When IrPt3 (No. 221) is calculated with DFT-PBEsol, the cell volume (Z = 1) is 59.13 Å³.
When TaVCrRu (No. 99) is calculated with MACE-MPA-0 (machine-learned potential), the cell volume is 56.73 Å³, the number of atoms in the cell is 4 and the volume per atom is 14.18 Å³.